Simulation summary

Within r2SCAN and HSE06, LiO2 [Pbca] is found to have a vibrational frequency with the highest IR intensity of 396 cm^-1, a band strength A of the most intense IR absorption of 223 km/mol, a ΣI_IR of 638 km/mol and a highest polar LO phonon frequency of 568 cm^-1.
In2Sn2O7 [Fd-3m, cubic] was studied in r²SCAN, where its vibrational frequency with the highest IR intensity equals 359 cm^-1, its band strength A of the most intense IR absorption equals 3844 km/mol, its ΣI_IR equals 7816 km/mol and its highest polar LO phonon frequency equals 716 cm^-1.
LiInP2O7 [P21, monoclinic] was studied in r²SCAN, where its vibrational frequency with the highest IR intensity equals 1127 cm^-1, its band strength A of the most intense IR absorption equals 1316 km/mol, its ΣI_IR equals 7695 km/mol and its highest polar LO phonon frequency equals 1247 cm^-1.
C3H5CdNO2S [P212121] was studied in r2SCAN+rVV10 and r2SCAN, where its vibrational frequency with the highest IR intensity equals 1571 cm^-1, its band strength A of the most intense IR absorption equals 644 km/mol, its ΣI_IR equals 3606 km/mol and its highest polar LO phonon frequency equals 3510 cm^-1.
Within r²SCAN, Zr(PO4)F [C2/c, monoclinic] is found to have a vibrational frequency with the highest IR intensity of 1023 cm^-1, a band strength A of the most intense IR absorption of 2183 km/mol, a ΣI_IR of 7947 km/mol and a highest polar LO phonon frequency of 1211 cm^-1.
La3Si6N11 [P4bm, tetragonal] was studied in r²SCAN, where its vibrational frequency with the highest IR intensity equals 828 cm^-1, its band strength A of the most intense IR absorption equals 4738 km/mol, its ΣI_IR equals 27216 km/mol and its highest polar LO phonon frequency equals 1163 cm^-1.
MoO(PO4) [P4/n] was studied in r2SCAN+U+rVV10 and HSE06, where its vibrational frequency with the highest IR intensity equals 1003 cm^-1, its band strength A of the most intense IR absorption equals 4804 km/mol, its ΣI_IR equals 8694 km/mol and its highest polar LO phonon frequency equals 1212 cm^-1.
Y(SeO3)F [P21/c] was studied in r²SCAN, where its vibrational frequency with the highest IR intensity equals 742 cm^-1, its band strength A of the most intense IR absorption equals 609 km/mol, its ΣI_IR equals 3517 km/mol and its highest polar LO phonon frequency equals 872 cm^-1.
Within r2SCAN+U and HSE06, ErFe3(BO3)4 [R32, rhombohedral] is found to have a vibrational frequency with the highest IR intensity of 1234 cm^-1, a band strength A of the most intense IR absorption of 9980 km/mol, a ΣI_IR of 21858 km/mol and a highest polar LO phonon frequency of 1428 cm^-1.
BaTeS3 [Pna21, orthorhombic] was studied in r2SCAN+rVV10 and r2SCAN, where its vibrational frequency with the highest IR intensity equals 311 cm^-1, its band strength A of the most intense IR absorption equals 404 km/mol, its ΣI_IR equals 1822 km/mol and its highest polar LO phonon frequency equals 371 cm^-1.
BiGaTe [Pm] was studied in r2SCAN+rVV10 and r2SCAN, where its vibrational frequency with the highest IR intensity equals 176 cm^-1, its band strength A of the most intense IR absorption equals 92.9 km/mol, its ΣI_IR equals 290 km/mol and its highest polar LO phonon frequency equals 234 cm^-1.
Li5GaS4 [P21/m, monoclinic] was studied in r²SCAN, where its vibrational frequency with the highest IR intensity equals 396 cm^-1, its band strength A of the most intense IR absorption equals 398 km/mol, its ΣI_IR equals 4266 km/mol and its highest polar LO phonon frequency equals 474 cm^-1.
NiBr2 [R-3m, rhombohedral] was studied in r2SCAN+U+rVV10 and HSE06, where its vibrational frequency with the highest IR intensity equals 178 cm^-1, its band strength A of the most intense IR absorption equals 221 km/mol, its ΣI_IR equals 246 km/mol and its highest polar LO phonon frequency equals 237 cm^-1.
Within r²SCAN, TaMnCoAl [F-43m, cubic] is found to have a vibrational frequency with the highest IR intensity of 214 cm^-1, a band strength A of the most intense IR absorption of 2358 km/mol, a ΣI_IR of 4416 km/mol and a highest polar LO phonon frequency of 382 cm^-1.
Within r²SCAN, KCuHfS3 [Cmcm, orthorhombic] is found to have a vibrational frequency with the highest IR intensity of 150 cm^-1, a band strength A of the most intense IR absorption of 1015 km/mol, a ΣI_IR of 2536 km/mol and a highest polar LO phonon frequency of 325 cm^-1.
LaPS4 [I41/acd, tetragonal] was studied in r2SCAN+rVV10 and r2SCAN, where its vibrational frequency with the highest IR intensity equals 558 cm^-1, its band strength A of the most intense IR absorption equals 757 km/mol, its ΣI_IR equals 2214 km/mol and its highest polar LO phonon frequency equals 584 cm^-1.